formula & symmetry & case & expt. & method & result \\
\hline
monoclinic Sn2ZnMgSe3Te & Cm & - & - & AM05 & calculated band gap 0.6 eV \\
hexagonal Ru3LuB2 & P6/mmm & - & - & r2SCAN meta-GGA & modulus of rigidity (G) 114 GPa; Young's modulus E 296 GPa; Poisson coefficient 0.30; density 10.8 g/cm3; bulk modulus −V(∂P/∂V) 244 GPa; universal elastic anisotropy index 0.19 \\
triclinic C14H14N4O2 & P-1 & - & - & r2SCAN+rVV10 shifted to the HSE06 gap & static refractive index n(0) 1.77; electronic contribution to the dielectric constant 3.12; index of refraction n for 589 nm light 1.81; birefringence in the long-wavelength limit 0.234; birefringence at 589 nm 0.258; Abbe number Vd 26 \\
Fe5Pd7 & C2/m & - & - & r2SCAN meta-GGA & average vacancy-set energy 1.33 eV \\
tetragonal InPt9Sb2 & P4/mmm & - & - & r2SCAN meta-GGA & colour parameter L* 83; a* value -2; b* value 2; C*ab 3 \\
tetragonal W5Ta2Ti & I4/mmm & - & - & r2SCAN meta-GGA & electronic density of states near the Fermi level (within about 0.2 eV) 0.811 states/eV per atom \\
Li4RuSbO6 & C2 & - & - & r2SCAN meta-GGA & 4d-projected electron count per Ru site in the occupied bands 6.3; VBM-referenced center of mass of the occupied Ru 4d partial DOS -2.48 eV; 5s-projected electron count per Sb site in the occupied bands 0.8; VBM-referenced center of mass of the occupied Sb 5s partial DOS -9.54 eV; 5p-projected electron count per Sb site in the occupied bands 1.1; VBM-referenced center of mass of the occupied Sb 5p partial DOS -6.80 eV \\
Sr2CrWO6 & I4/mmm & - & - & r2SCAN+U & convex hull distance ΔE_hull 18 meV atom⁻¹; density 6.92 g/cm3 \\
orthorhombic CuNb & Pmmn & - & - & r2SCAN meta-GGA & heat of formation 0.1 eV per atom \\
tetragonal AlAgMg2Se4 & I-42m & - & - & GGA-PBEsol & static dielectric constant ε0 8 \\
c-BAs & - & V_B center & - & r2SCAN meta-GGA & charge-state transition level (1−/0) referenced to the VBM 0.48 eV; charge-state transition level (2−/1−) referenced to the VBM 0.86 eV; charge-state transition level (3−/2−) referenced to the VBM 1.31 eV \\
cubic Ni2V3N & P4132 & - & - & r2SCAN meta-GGA & mean Bader effective charge QB of V 1.08 e; mean Bader effective charge QB of Ni -0.77 e; mean Bader effective charge QB of N -1.71 e \\
monoclinic GaCaO2Br & C2/m & - & - & r2SCAN shifted to the HSE06 gap & refractive index at 589 nm normal to the ab plane 1.86; index of refraction along b at a wavelength of 589 nm 1.86; index of refraction for a-polarized light (589 nm) 1.90 \\
tetragonal Fe4ZrSi2 & P42/mnm & treated as non-magnetic & Fe4ZrSi2 (P42/mnm): density 6.63 g/cm³ & r2SCAN meta-GGA & density 7.17 g/cm3; crystal binding energy relative to isolated atoms 4.98 eV per atom; density of states at the Fermi level 1.244 per eV per atom \\
monoclinic AsTe2 & P21 & - & - & r2SCAN+rVV10 shifted to the HSE06 gap & static refractive index n(0) 4.32; electronic contribution to the dielectric constant 18.6; index of refraction n for 589 nm light 5.46; birefringence in the long-wavelength limit 0.472; birefringence at 589 nm 1.697; absorption threshold for vertical transitions at α = 1 μm⁻¹ 0.53 eV \\
cubic In2AgSc & Fm-3m & - & - & r2SCAN meta-GGA & calculated band gap 0.0 eV \\